Computed values

amorphous Hf0.6B0.4O1.8 on GaN / r²SCAN with hybrid band edges (remark: a learned potential made the glass; this method failed a lab check: barrier for electrons) / electron barrier from the semiconductor into the insulator 2.613 eV
interface between ZrN and InAlAs2(001) / r²SCAN with HSE06 band edges (remark: this method failed a lab check: a barrier's change between two contacts on one III–V crystal; this method failed a lab check: a barrier's change between two nitrides or other such compounds on Si or Ge) / E_c − E_F at the interface 0.41 eV / E_F − E_v at the interface 0.95 eV
interface between Ta2C and AlGaN2(10-10) / r²SCAN with HSE06 band edges (remark: this method failed its lab check) / E_c − E_F at the interface 1.43 eV / E_F − E_v at the interface 2.76 eV
interface between PdSi and Si(100), with Sb segregation / r²SCAN with HSE06 band edges (remark: this method failed its lab check) / E_c − E_F at the interface 0.51 eV / E_F − E_v at the interface 0.61 eV
interface between NiGa and ZnO(000-1) / r²SCAN with HSE06 band edges (remark: this method failed its lab check) / E_c − E_F at the interface -0.26 eV / E_F − E_v at the interface 2.76 eV
tetragonal Ca4Sb2O(001) covered by 3C-Ag(100) / r²SCAN+rVV10 with HSE06 band edges (remark: this method failed a lab check: a barrier's change between two metals on one substrate) / E_c − E_F at the interface 0.313 eV / E_F − E_v at the interface 1.05 eV
interface between Nb4N5 and InP(100) / r²SCAN with HSE06 band edges (remark: this method failed its lab check) / E_c − E_F at the interface 0.43 eV / E_F − E_v at the interface 0.91 eV
interface between CuPd(110) and antifluorite-structured Na2O(111) / r²SCAN+rVV10 with HSE06 band edges / E_c − E_F at the interface 2.55 eV
trigonal Te(10-10) covered by cubic TiC(100) / r²SCAN+rVV10 with HSE06 band edges (remark: this method failed a lab check: a barrier's change between two metals on one substrate) / E_c − E_F at the interface 0.41 eV / E_F − E_v at the interface 0.00 eV
monoclinic HfZrO4(10-2) [ferroelectric hafnia (210)] covered by hexagonal MoC(11-20) / r²SCAN+rVV10 with HSE06 band edges (remark: this method failed a lab check: a barrier's change between two metals on one substrate) / E_c − E_F at the interface 1.80 eV / E_F − E_v at the interface 3.92 eV
tetragonal HgCdTe2(100) [zincblende (110)] covered by tetragonal PdHg(101) / r²SCAN+rVV10 with HSE06 band edges (remark: this method failed a lab check: a barrier's change between two metals on one substrate) / E_c − E_F at the interface -0.20 eV / E_F − E_v at the interface 0.64 eV
interface between AuAl2 and α-Ga2O3(0001) / r²SCAN with HSE06 band edges (remark: this method failed its lab check) / E_c − E_F at the interface 0.04 eV / E_F − E_v at the interface 4.58 eV